V-Cr compound V₇Cr (space group I4/mmm) by r2SCAN meta-GGA → E_hull 17 meV/atom, cohesive energy 4.51 eV atom⁻¹, DOS(EF) 1.50 per eV per atom, bare electronic specific heat coefficient γ 28.16 mJ/(mol K²), density ρ 6.52 g/cm^3
α-osmium tetraphosphide (OsP4) by r2SCAN meta-GGA → vibrational entropy at 50 K 3.5 J/(mol K), vibrational entropy at 100 K 19.0 J/(mol K), vibrational entropy at 200 K 59.0 J/(mol K), vibrational entropy at 298 K 95.0 J/(mol K), vibrational entropy at 600 K 172.5 J/(mol K), vibrational entropy at 1000 K 233.5 J/(mol K)